Within r2SCAN, harmonic, Ta4N5 (space group I4/m) is found to have an upper edge divided by lower edge of the lowest-frequency gap in the r2SCAN phonon spectrum (set to 1 without a gap) of 1.6, a zero-point energy E_ZP from r2SCAN phonons of 69.0 meV atom⁻¹ and a r2SCAN phonon entropy S_ph(298 K) of 181.8 J/(mol K). Measurements on NaF (villiaumite, Fm-3m) find a standard entropy of 51.3 J/(mol K). Within r2SCAN, harmonic, NaF (space group Pm3̄m) is found to have an upper edge divided by lower edge of the lowest-frequency gap in the r2SCAN phonon spectrum (set to 1 without a gap) of 1, a zero-point energy E_ZP from r2SCAN phonons of 39.0 meV atom⁻¹ and a r2SCAN phonon entropy S_ph(298 K) of 56.2 J/(mol K). Within r2SCAN, harmonic, ScHfSb (space group P4/nmm) is found to have an upper edge divided by lower edge of the lowest-frequency gap in the r2SCAN phonon spectrum (set to 1 without a gap) of 1, a zero-point energy E_ZP from r2SCAN phonons of 26.4 meV atom⁻¹ and a r2SCAN phonon entropy S_ph(298 K) of 110.4 J/(mol K). Within r2SCAN, harmonic, HgSb₂ (space group P3̄m1) is found to have an upper edge divided by lower edge of the lowest-frequency gap in the r2SCAN phonon spectrum (set to 1 without a gap) of 1.22, a zero-point energy E_ZP from r2SCAN phonons of 14.4 meV atom⁻¹ and a r2SCAN phonon entropy S_ph(298 K) of 160.2 J/(mol K). Within r2SCAN, harmonic, TiCo₄BeGa₂ (space group P4/mmm) is found to have an upper edge divided by lower edge of the lowest-frequency gap in the r2SCAN phonon spectrum (set to 1 without a gap) of 1.08, a zero-point energy E_ZP from r2SCAN phonons of 44.6 meV atom⁻¹, a r2SCAN phonon entropy S_ph(298 K) of 194.4 J/(mol K) and a volumetric heat capacity at 298 K in the harmonic approximation (r2SCAN) of 3.26 MJ/(m³·K). Within r2SCAN, harmonic, wurtz-stannite Cu₂MgSiS₄ is found to have an upper edge divided by lower edge of the lowest-frequency gap in the r2SCAN phonon spectrum (set to 1 without a gap) of 1.04, a zero-point energy E_ZP from r2SCAN phonons of 45.7 meV atom⁻¹ and a r2SCAN phonon entropy S_ph(298 K) of 217.6 J/(mol K). Within r2SCAN, harmonic, YRhO3 (space group Pnma) is found to have an upper edge divided by lower edge of the lowest-frequency gap in the r2SCAN phonon spectrum (set to 1 without a gap) of 1, a zero-point energy E_ZP from r2SCAN phonons of 65.4 meV atom⁻¹ and a r2SCAN phonon entropy S_ph(298 K) of 95.5 J/(mol K). Within r2SCAN, harmonic, La₃Ta₂N₆ (space group I4/mmm) is found to have an upper edge divided by lower edge of the lowest-frequency gap in the r2SCAN phonon spectrum (set to 1 without a gap) of 1.05, a zero-point energy E_ZP from r2SCAN phonons of 56.3 meV atom⁻¹ and a r2SCAN phonon entropy S_ph(298 K) of 272 J/(mol K). Within r2SCAN, harmonic, Mo3C2H (space group P63/mmc) is found to have an upper edge divided by lower edge of the lowest-frequency gap in the r2SCAN phonon spectrum (set to 1 without a gap) of 1.44, a zero-point energy E_ZP from r2SCAN phonons of 87.9 meV atom⁻¹ and a r2SCAN phonon entropy S_ph(298 K) of 85.8 J/(mol K). As measured, Cd(OH)Cl (P63mc) has a standard entropy of 21 cal/(mol K) (298 K). Within r2SCAN+rVV10, harmonic, Cd(OH)Cl (space group P6₃mc) is found to have an upper edge divided by lower edge of the lowest-frequency gap in the r2SCAN phonon spectrum (set to 1 without a gap) of 1.25, a zero-point energy E_ZP from r2SCAN phonons of 108.1 meV atom⁻¹ and a r2SCAN phonon entropy S_ph(298 K) of 101.6 J/(mol K). MgGeO₂(OH)₂ (space group Cm) was studied in r2SCAN+rVV10, harmonic, where its upper edge divided by lower edge of the lowest-frequency gap in the r2SCAN phonon spectrum (set to 1 without a gap) equals 1.42, its zero-point energy E_ZP from r2SCAN phonons equals 135.2 meV atom⁻¹ and its r2SCAN phonon entropy S_ph(298 K) equals 86.4 J/(mol K). Within r2SCAN, harmonic, Ti₅CN₄ (space group I4/m) is found to have an upper edge divided by lower edge of the lowest-frequency gap in the r2SCAN phonon spectrum (set to 1 without a gap) of 1.48, a zero-point energy E_ZP from r2SCAN phonons of 75.5 meV atom⁻¹ and a r2SCAN phonon entropy S_ph(298 K) of 145 J/(mol K). Ba₂Pt₂ZnIn (space group P4̄m2) was studied in r2SCAN, harmonic, where its upper edge divided by lower edge of the lowest-frequency gap in the r2SCAN phonon spectrum (set to 1 without a gap) equals 1.12, its zero-point energy E_ZP from r2SCAN phonons equals 16.5 meV atom⁻¹ and its r2SCAN phonon entropy S_ph(298 K) equals 296.4 J/(mol K). Within r2SCAN, harmonic, SrTeO₄ (space group Pbcn) is found to have an upper edge divided by lower edge of the lowest-frequency gap in the r2SCAN phonon spectrum (set to 1 without a gap) of 1.04, a zero-point energy E_ZP from r2SCAN phonons of 67.4 meV atom⁻¹ and a r2SCAN phonon entropy S_ph(298 K) of 126.0 J/(mol K). Within r2SCAN, harmonic, CsBaP (space group F4̄3m) (element: Ba) is found to have an upper edge divided by lower edge of the lowest-frequency gap in the r2SCAN phonon spectrum (set to 1 without a gap) of 1.6, a zero-point energy E_ZP from r2SCAN phonons of 17.5 meV atom⁻¹, a r2SCAN phonon entropy S_ph(298 K) of 149.4 J/(mol K), a mean vibration frequency of barium atoms with the r²SCAN meta-GGA of 60 cm^-1, a r²SCAN average force constant of barium of 33 N/m and a one-dimensional root-mean-square displacement of barium at 0 K from r2SCAN of 0.049 angstrom. La₃RuAg (space group Pnma) was studied in r2SCAN+rVV10, harmonic, where its upper edge divided by lower edge of the lowest-frequency gap in the r2SCAN phonon spectrum (set to 1 without a gap) equals 1.16, its zero-point energy E_ZP from r2SCAN phonons equals 15.4 meV atom⁻¹ and its r2SCAN phonon entropy S_ph(298 K) equals 251.5 J/(mol K).